| compound | symmetry | functional | remark | fractional change in magnetic moment per fractional change in volume | incompressibility K [GPa] | experiment |
|---|---|---|---|---|---|---|
| ZrSc<sub>2</sub>N<sub>2</sub> | R-3m | r2SCAN | - | 0.18 | 137 | - |
| Pt<sub>6</sub>Pd<sub>2</sub>NiCa<sub>3</sub> | R-3m | r2SCAN | - | 7.64 | 143 | - |
| Ga<sub>2</sub>Ni<sub>9</sub>Fe | P4/mmm | r2SCAN | - | 0.66 | 205 | - |
| Bi<sub>3</sub>Yb<sub>4</sub> | I-43d | r2SCAN+rVV10 | - | 0.18 | 47.3 | bulk modulus 32 GPa (anti-Th3P4, polycrystal, 298 K, high-pressure X-ray diffraction) |
| Ba8AuIn2 | C2/m | r2SCAN | - | 1.66 | 15.0 | - |
| orthorhombic DyCr6Ge6 | Amm2 | r2SCAN | 4f moments left out | 1.63 | 78.4 | - |
| Pd<sub>2</sub>Rh<sub>5</sub>Mn | I4/mmm | r2SCAN | - | 0.92 | 223 | - |
| AlGa<sub>2</sub>Co | Cmcm | r2SCAN | - | 2.58 | 114 | - |
| Cu<sub>2</sub>Pt<sub>3</sub>Pd | P-3m1 | r2SCAN | - | 0.90 | 219 | - |
| Co<sub>2</sub>SrSi | R-3m | r2SCAN | - | 0.65 | 79.2 | - |
| Ti6Pd5Au | Immm | r2SCAN | - | 1.08 | 161 | - |
| Co<sub>2</sub>Ba<sub>2</sub>Ge<sub>2</sub>N | P-1 | r2SCAN | - | 2.47 | 50.4 | - |